First-principles data

crystal  symmetry  case  theory  result
C₂Fe₂La  I4/mmm  -  PBEsol+DMFT  linear specific heat coefficient γ 8.520 mJ/(mol K²)
CuIn₃Sc₆  P2₁/m  -  r²SCAN  E above hull 81 meV per atom; E_coh 3.91 eV per atom; N(EF) 0.63 per eV per atom; unrenormalised electronic heat capacity coefficient 14.9 mJ/(mol K²); ρ 5.17 g/cm³
HfO₄Sn  P2₁/c  -  PET-OMAD-S (machine-learned potential)  lowest optical phonon frequency at Γ (imaginary shown as negative) 75.79 cm^-1; αV/3 (300 K) 3.420 ppm/K; mode-averaged Grüneisen parameter at T = 300 K 0.775; CP(T = 300 K) 115.86 J/(mol K); S_298.15 119.88 J/(mol K)
V2MnPd6  C2/m  -  r²SCAN  E above hull 68 meV per atom; E_coh 4.42 eV per atom; N(EF) 0.90 per eV per atom; unrenormalised electronic heat capacity coefficient 19.17 mJ/(mol K²); ρ 9.98 g/cm³
ordered In₀.₅Al₀.₅P₀.₅As₀.₅  P222₁  -  PBEsol  lowest optical phonon frequency at Γ (imaginary shown as negative) 56.72 cm^-1; αV/3 (300 K) 3.639 ppm/K; mode-averaged Grüneisen parameter at T = 300 K 0.493; CP(T = 300 K) 44.78 J/(mol K); S_298.15 60.44 J/(mol K)
As₂W  C2/m  -  r²SCAN  E above hull 17 meV per atom; E_coh 4.63 eV per atom; N(EF) 0.35 per eV per atom; unrenormalised electronic heat capacity coefficient 2.43 mJ/(mol K²); ρ 10.86 g/cm³; formation energy with SOC -0.048 eV per atom
CoNi2Se4  C2/m  +1% biaxial strain in the (010) plane  PBEsol+DMFT  linear specific heat coefficient γ 13.580 mJ/(mol K²)
B₂BaO₇Sb₂  R32  -  r²SCAN  constant-volume heat capacity at 50 K 52 J/(mol K); constant-volume heat capacity at 100 K 96 J/(mol K); constant-volume heat capacity at 200 K 156 J/(mol K); constant-volume heat capacity at 298 K 200 J/(mol K); constant-volume heat capacity at 600 K 263 J/(mol K); constant-volume heat capacity at 1000 K 284 J/(mol K)
CaO₇P₂V  P1̄  -  r²SCAN+U  constant-volume heat capacity at 50 K 23 J/(mol K); constant-volume heat capacity at 100 K 70 J/(mol K); constant-volume heat capacity at 200 K 140 J/(mol K); constant-volume heat capacity at 298 K 179 J/(mol K); constant-volume heat capacity at 600 K 236 J/(mol K); constant-volume heat capacity at 1000 K 258 J/(mol K)
BaSrAg2As2  P-3m1  -  r²SCAN+rVV10  constant-volume heat capacity at 50 K 75.0 J/(mol K); constant-volume heat capacity at 100 K 120.6 J/(mol K); constant-volume heat capacity at 200 K 141.0 J/(mol K); constant-volume heat capacity at 298 K 145.8 J/(mol K); constant-volume heat capacity at 600 K 148.8 J/(mol K); constant-volume heat capacity at 1000 K 149.4 J/(mol K)
Mo₃SSe₃Te₂  P3m1  -  PBEsol+DMFT  linear specific heat coefficient γ 6.435 mJ/(mol K²)
AlGa₂Ni  Cmcm  -  PBEsol+DMFT  linear specific heat coefficient γ 2.396 mJ/(mol K²)